Calculated properties

FePd5Au2 in I4/mmm, No. 139 by r2SCAN + spin-orbit coupling -> m_orb(Au) for M ∥ c 0.023 μB, local orbital moment on Au for spin quantisation along the a axis 0.020 μB
TiNi12Zn3 in P4/mmm, No. 123 by r2SCAN + spin-orbit coupling -> m_orb(Ti) for M ∥ c -0.003 μB, local orbital moment on Ti for spin quantisation along the a axis -0.003 μB
La3BeVS7 in P63, No. 173 by r2SCAN + spin-orbit coupling -> m_orb(V) for M ∥ c -0.031 μB
CaIr2O6 in P-31m, No. 162 by r2SCAN + spin-orbit coupling -> orbital magnetic moment of iridium with spins along [120] 0.127 μB
Mn14FeCo in P4/mmm, No. 123 by r2SCAN + spin-orbit coupling -> m_orb(Co) for M ∥ c 0.053 μB, orbital magnetic moment of cobalt with spins along [110] 0.048 μB
Zr2Cr3Mn in C2/m, No. 12 by r2SCAN + spin-orbit coupling -> Zr orbital magnetic moment (spin quantization axis along b) 0.005 μB
Hf3Fe2Ru in P4/mmm, No. 123 by r2SCAN + spin-orbit coupling -> m_orb(Fe) for M ∥ c 0.013 μB
ScFe2Ge2 in I4/mmm by r2SCAN + spin-orbit coupling -> m_orb(Sc) for M ∥ c 0.000 μB
Hf3Fe2Pd in P4/mmm, No. 123 by r2SCAN + spin-orbit coupling -> m_orb(Fe) for M ∥ c 0.032 μB, m_orb(Pd) for M ∥ c -0.001 μB, local orbital moment on Fe for spin quantisation along the a axis 0.027 μB, local orbital moment on Pd for spin quantisation along the a axis 0.011 μB
CrFe7Al4 in P-3m1, No. 164 by r2SCAN + spin-orbit coupling -> m_orb(Cr) for M ∥ c -0.014 μB
Ni6Rh5Pt in Immm, No. 71 by r2SCAN + spin-orbit coupling -> m_orb(Pt) for M ∥ c 0.127 μB
FeNiRh2 in I4/mmm, No. 139 by r2SCAN + spin-orbit coupling -> orbital magnetic moment of nickel with spins along [110] 0.056 μB, m_orb(Ni) for M ∥ c 0.065 μB
V5Co in Cmmm by r2SCAN + spin-orbit coupling -> Co orbital magnetic moment (spin quantization axis along b) 0.040 μB, local orbital moment on Co for spin quantisation along the a axis 0.038 μB
Mn2VCl6 in C2/m, No. 12 by r2SCAN + spin-orbit coupling -> V orbital magnetic moment (spin quantization axis along b) -0.022 μB
Ni by r2SCAN + spin-orbit coupling -> local orbital moment on Ni for spin quantisation along the a axis 0.044 μB
NiPdCu2 in P4/mmm, No. 123 by r2SCAN + spin-orbit coupling -> m_orb(Cu) for M ∥ c -0.001 μB, local orbital moment on Ni for spin quantisation along the a axis 0.059 μB, local orbital moment on Cu for spin quantisation along the a axis 0.003 μB